[DFT-r2SCAN] AlZrSc2O in P4/mmm, no. 123: nearest-neighbour Sc–O distance = 2.15 Å, nearest-neighbour Zr–O distance = 2.29 Å, nearest-neighbour Zr–Al distance = 3.03 Å
[DFT-r2SCAN] Co3Fe3Ge2 in Pmmm, no. 47, (112) slab: surface energy γ = 1.8 J m⁻²
[DFT-HSE06] orthorhombic CrB, shear strain of +3% between the [001] and [010] directions: computed energy band gap = 0.0 eV; vs experiment: unstrained CrB (orthorhombic, Bf type, Cmcm): band gap = 0 eV (metallic, no gap)
[MS0] CeYbSe3 in Cmcm, no. 63, (110) slab, t_film = 15.2 Å (remark: 4f levels left out): surface ionisation energy = 5.0 eV
[DFT-r2SCAN] MgLiNaSi in F-43m, no. 216: effective mass of electrons = 0.26 m₀
[DFT-r2SCAN] Fe2W Laves phase: real dielectric function ε1(633 nm) = 6.3, ε2 at 633 nm = 33
[r²SCAN+U+rVV10] Cr2NaK3Cl9 in P-3m1, no. 164: nearest-neighbour Cr–Cl distance = 2.36 Å, nearest-neighbour Na–Cl distance = 2.62 Å, nearest-neighbour K–Cl distance = 3.46 Å
[MACE-MPA-0 (machine-learned potential)] Rb4SiO4 in P-1, no. 2, uniaxially strained by -1% along [100]: V/N = 21 Å3/atom
[r²SCAN+rVV10] U3CdRb2S8 in R3m, no. 160: local magnetic moment on U = 1.92 μB
[r²SCAN with HSE06 band edges] Ti3Rh5 on AlGaN2(000-1) (remark: this method failed its lab check): Ec − EF at the interface = 1.57 eV, EF − Ev at the interface = 2.61 eV
[DFT-r2SCAN] Ga2ZnIrSr in P4/mmm, no. 123: V/N = 22 Å3/atom
[PBEsol0] rhombohedral BiBa2SbO6: computed energy band gap = 3.4 eV
[DFT-r2SCAN] AlIrRuHf in F-43m, no. 216: formation energy relative to the convex hull = 0.0 meV/atom, cohesive energy = 6.89 eV per atom, calculated density = 13.58 g cm⁻³, formation energy with SOC = -1.042 eV per atom
[r²SCAN+SOC] NaYO2 in C2/c, electrons: Seebeck coefficient α for a doping density of 1e+18/cm³ at 600 K = -674 μV/K, Seebeck coefficient α for a doping density of 1e+19/cm³ at 600 K = -476 μV/K, Seebeck coefficient α for a doping density of 1e+20/cm³ at 600 K = -282 μV/K, Seebeck coefficient α for a doping density of 1e+21/cm³ at 600 K = -115 μV/K
[optB88-vdW] Au6Mg3Ca2Li in Cmmm, no. 65: density of states N(E) averaged over approximately EF ± 0.4 eV = 0.346 states/eV per atom
[DFT-r2SCAN] Rh2Mg2B in Cmmm, no. 65: Fermi-level DOS projected onto Rh 4d orbitals (per eV per Rh atom) = 0.23, Fermi-level DOS projected onto B 2p orbitals (per eV per B atom) = 0.14
[r²SCAN+rVV10 and r²SCAN] Mg2CdTe3 in Cc (remark: signs depend on the cell's orientation): piezoelectric modulus d11 = 2.9 pC/N, piezoelectric modulus d12 = -2.8 pC/N, piezoelectric modulus d13 = -0.1 pC/N, piezoelectric modulus d15 = 4.1 pC/N, piezoelectric modulus d24 = 4.6 pC/N, piezoelectric modulus d26 = -5.4 pC/N
[DFT-HSE06] AlNi5P in P4/mmm, no. 123: computed energy band gap = 0.0 eV
[DFT-r2SCAN] Ti7Ga2 in P-3m1: bare Drude plasma energy = 2.20 eV, lowest of the three principal unscreened plasma energies = 2.03 eV, position of the lowest plasmon resonance = 16.75 eV, solar absorptance of an opaque sample = 44 %, luminous transmittance T_lum for a 10 nm thin film = 19 %, spectral extent of optical hyperbolicity = 0.00 eV
[HSE06+SOC] interface of HgxZn1−xSe (x = 0.25) with ZnxCd1−xS (x = 0.1875) on InP(001): CBO (Zn0.1875Cd0.8125S − Hg0.25Zn0.75Se) = 0.072 eV, VBO (Hg0.25Zn0.75Se − Zn0.1875Cd0.8125S) = 0.711 eV, computed band gap Eg of Hg0.25Zn0.75Se = 1.369 eV, computed band gap Eg of Zn0.1875Cd0.8125S = 2.152 eV
[DFT (LDA)] GaAlNP in P3m1: shear modulus (VRH average) = 52.83 GPa, isotropic Young's modulus in the Voigt–Reuss–Hill (VRH) scheme = 136.9 GPa, C11 = 168.1 GPa, C12 = 83.46 GPa, C13 = 61.13 GPa, C33 = 267.4 GPa
[DFT-r2SCAN] Sr2GaSbO6 in I4/m (remark: without LO-TO splitting): ω_max(Γ) = 784 1/cm
[DFT-HSE06] BiAgS2 in R-3m, no. 166, Bi-on-Ag antisite defect (BiAg) (remark: further charges may be stable): (2+/+) charge transition level above the VBM = 1.11 eV, (2+/+) charge transition level below the CBM = 0.00 eV, (+/0) charge transition level above the VBM = 1.11 eV, (+/0) charge transition level below the CBM = 0.00 eV
[DFT-r2SCAN] La2Au2SnSi in P3m1: bulk modulus K = 80 GPa